Calculated properties

- GaSiO3 (P-31m), electron carriers: HSE06 + spin-orbit coupling Seebeck coefficient at 300 K (doping 1e+18 per cm³) -379 μV/K, Seebeck coefficient at 300 K (doping 1e+19 per cm³) -191 μV/K, Seebeck coefficient at 300 K (doping 1e+20 per cm³) -59 μV/K, Seebeck coefficient at 300 K (doping 1e+21 per cm³) -54 μV/K
- SnO2, In_Sn defect in a sheet, sublattice concentration 1/12: DFT (r2SCAN) substitution energy 2.4 eV
- amorphous (SiO2)0.601(Na2O)0.19(GeO2)0.172(Al2O3)0.037: DFT (r2SCAN) (remark: a learned potential made the glass) static dielectric constant 5.843
- rock-salt TbSb, holes: r2SCAN + spin-orbit coupling (remark: The undoped crystal's own electrons and holes change the coefficient by 10 μV/K or more up to 10²¹ per cm³ at 300 K, up to 10²¹ at 600 K and up to 10²¹ at 900 K, and the second set's often at heavier doping and lower temperature too. Those values, of which some even have their sign reversed, hang on the overlap, and on giving electrons and holes the same relaxation time. r2SCAN can close a real gap. In the DFT code and without spin-orbit coupling, HSE06 gives these bands no gap) Seebeck coefficient at 300 K (doping 1e+18 per cm³) -7 μV/K, Seebeck coefficient at 300 K (doping 1e+19 per cm³) -7 μV/K, Seebeck coefficient at 300 K (doping 1e+20 per cm³) -6 μV/K, Seebeck coefficient at 300 K (doping 1e+21 per cm³) 3 μV/K